Calculations on a zinc–vacancy defect pair (Zn_In–Va_In) in InP with HSE (remark: Zn_In–v_In can rearrange into a lower defect) yield a metastable E(2-/-) - E_VBM of 0.93 eV, a metastable E_CBM - E(2-/-) of 0.43 eV, a metastable E(3-/2-) - E_VBM of 1.03 eV and a metastable E_CBM - E(3-/2-) of 0.32 eV.
With r²SCAN, we obtain for F on O's site next to F on O's site in theta-Al2O3 in C2/m a metastable E(+/2+) - E_VBM of 4.88 eV and a metastable E(0/+) - E_VBM of 4.11 eV.
Calculations on barium on the zirconium site in monoclinic ZrO₂ with r²SCAN (remark: the host may rearrange around Ba_Zr(0)) yield a metastable E(-/0) - E_VBM of 0.84 eV.
Calculations on a carbon–carbon defect pair (C_B–C_B) in c-BN with HSE yield a metastable E(2-/-) - E_VBM of 5.11 eV, a metastable E_CBM - E(2-/-) of 0.69 eV, a metastable E(3-/2-) - E_VBM of 5.76 eV and a metastable E_CBM - E(3-/2-) of 0.03 eV.
With HSE, we obtain for C on O's site next to a vacancy of O in α-quartz SiO2 in P3221 (remark: the host may rearrange around C_O–v_O(+4); C_O–v_O(+4) may not be converged) a metastable E(3+/4+) - E_VBM of 0.55 eV and a metastable E_CBM - E(3+/4+) of 7.23 eV.
Calculations on a carbon–zinc defect pair (C_N–Zn_Ga) in GaN with r²SCAN yield a metastable E(3+/4+) - E_VBM of 0.26 eV, a metastable E(2+/3+) - E_VBM of 0.11 eV, a metastable E(+/2+) - E_VBM of 0.33 eV, a metastable E(0/+) - E_VBM of -0.09 eV and a metastable E(-/0) - E_VBM of 0.35 eV.
Calculations on As on C's site next to Si on C's site in C in Fd-3m with HSE yield a metastable E(0/+) - E_VBM of 4.86 eV, a metastable E_CBM - E(0/+) of 0.44 eV, a metastable E(-/0) - E_VBM of 4.22 eV and a metastable E_CBM - E(-/0) of 1.09 eV.
Calculations on a silicon–vacancy defect pair (Si_Ge–Va_Ge) in rutile GeO₂ with HSE (remark: Si_Ge–v_Ge can rearrange into a lower defect) yield a metastable E(2-/-) - E_VBM of 1.51 eV and a metastable E_CBM - E(2-/-) of 2.23 eV.
Calculations on a lithium–yttrium defect pair (Li_Al–Y_Al) in AlN with HSE (remark: the host may rearrange around Li_Al–Y_Al(+1)) yield a metastable E(0/+) - E_VBM of 1.13 eV and a metastable E_CBM - E(0/+) of 4.47 eV.
Calculations on a fluorine–nitrogen defect pair (F_O–N_O) in anatase TiO₂ with HSE (remark: F_O–N_O(+8) may not be converged) yield a metastable E(7+/8+) - E_VBM of 1.28 eV and a metastable E_CBM - E(7+/8+) of 2.37 eV.
With r²SCAN, we obtain for a carbon–gallium defect pair (C_O–Gaᵢ) in beta-Ga₂O₃ (remark: C_O–Ga_i(+6) may not be converged) a metastable E(5+/6+) - E_VBM of 0.65 eV.
Calculations on a vacancy–hydrogen defect pair (Va_Ca–Hᵢ) in fluorite CaF₂ with HSE (remark: v_Ca–H_i(-3) may not be converged) yield a metastable E(3-/2-) - E_VBM of 6.72 eV and a metastable E_CBM - E(3-/2-) of 2.73 eV.
Calculations on a vacancy–hydrogen defect pair (Va_Hf–Hᵢ) in zircon-type HfSiO₄ with HSE yield a metastable E(-/0) - E_VBM of 1.17 eV, a metastable E_CBM - E(-/0) of 6.07 eV, a metastable E(2-/-) - E_VBM of 2.08 eV, a metastable E_CBM - E(2-/-) of 5.16 eV, a metastable E(3-/2-) - E_VBM of 1.71 eV and a metastable E_CBM - E(3-/2-) of 5.53 eV.
With r²SCAN, we obtain for Au on Si's site next to interstitial Si in diamond cubic Si in Fd-3m (remark: Au_Si–Si_i(+1) has rearranged away from the named sites; Au_Si–Si_i(0) has rearranged away from the named sites) a metastable E(0/+) - E_VBM of 0.66 eV.
Calculations on a magnesium–vacancy defect pair (Mg_Zn–Va_Ga) in monoclinic InGaZnO₄ in P2/m (atomically ordered alloy) with HSE (remark: the host may rearrange around Mg_Zn–v_Ga(0)) yield a metastable E(-/0) - E_VBM of 1.88 eV and a metastable E_CBM - E(-/0) of 1.11 eV.
With HSE, we obtain for a nitrogen–vacancy defect pair (N_O–Va_O) in cubic Sc₂O₃ in Ia-3 a metastable E(4+/5+) - E_VBM of 0.55 eV, a metastable E_CBM - E(4+/5+) of 5.15 eV, a metastable E(3+/4+) - E_VBM of 1.53 eV, a metastable E_CBM - E(3+/4+) of 4.17 eV, a metastable E(2+/3+) - E_VBM of 1.39 eV and a metastable E_CBM - E(2+/3+) of 4.30 eV.
With HSE, we obtain for a vacancy–hydrogen defect pair (Va_O–Hᵢ) in HfZrO₄ in Pc (atomically ordered alloy) a metastable E(2+/3+) - E_VBM of 3.73 eV and a metastable E_CBM - E(2+/3+) of 1.85 eV.
With r²SCAN, we obtain for a nitrogen–nitrogen defect pair (N_Se–N_Se) in ZnSe (remark: the host may rearrange around N_Se–N_Se(+2)) a metastable E(+/2+) - E_VBM of 0.98 eV.
Calculations on a titanium–hydrogen defect pair (Ti_Hf–Hᵢ) in monoclinic HfO₂ in P2₁/c with HSE yield a metastable E(-/0) - E_VBM of 4.69 eV, a metastable E_CBM - E(-/0) of 1.00 eV, a metastable E(2-/-) - E_VBM of 4.09 eV and a metastable E_CBM - E(2-/-) of 1.60 eV.
Calculations on B on Si's site next to P on Si's site in Si2N2O in Cmc21 with r²SCAN (remark: some electrons of B_Si–P_Si(-4) may be the host's own; B_Si–P_Si(-4) may not be converged; the host may rearrange around B_Si–P_Si(-4)) yield a metastable E(4-/3-) - E_VBM of 5.84 eV.
Calculations on a boron–nitrogen defect pair (B_Ge–N_Ge) in Ge with HSE yield a metastable E(3-/2-) - E_VBM of 0.53 eV and a metastable E_CBM - E(3-/2-) of 0.22 eV.
Calculations on zinc on the yttrium site in bixbyite Y₂O₃ with PBE0 yield a metastable E(2-/-) - E_VBM of 5.94 eV.
With HSE, we obtain for nitrogen on the oxygen site in A-La₂O₃ (remark: N_O(+4) may not be converged; N_O(+3) may not be converged) a metastable E(3+/4+) - E_VBM of 1.72 eV and a metastable E_CBM - E(3+/4+) of 3.58 eV.
With HSE, we obtain for a chlorine–hydrogen defect pair (Cl_Te–Hᵢ) in ZnTe a metastable E(+/2+) - E_VBM of 1.03 eV and a metastable E_CBM - E(+/2+) of 1.21 eV.
Calculations on a boron–germanium defect pair (B_Si–Ge_Si) in beta-Si₃N₄ with r²SCAN (remark: some electrons of B_Si–Ge_Si(-3) may be the host's own) yield a metastable E(3-/2-) - E_VBM of 3.66 eV.
Calculations on Ag on Cd's site next to As on Te's site in zinc-blende CdTe in F-43m with HSE (remark: the host may rearrange around Ag_Cd–As_Te(0); a lower state of Ag_Cd–As_Te(+1) may be missing) yield a metastable E(0/+) - E_VBM of 0.18 eV and a metastable E_CBM - E(0/+) of 1.34 eV.
With r²SCAN, we obtain for an aluminum–nitrogen defect pair (Al_Sn–N_O) in rutile SnO₂ (remark: the host may rearrange around Al_Sn–N_O(0)) a metastable E(0/+) - E_VBM of 0.81 eV and a metastable E(-/0) - E_VBM of 0.35 eV.
With r²SCAN, we obtain for a sodium–sulfur defect pair (Na_Zn–S_O) in ZnO (remark: Na_Zn–S_O(+5) can rearrange into a lower defect; the host may rearrange around Na_Zn–S_O(+5); Na_Zn–S_O(+5) may not be converged) a metastable E(4+/5+) - E_VBM of -0.09 eV.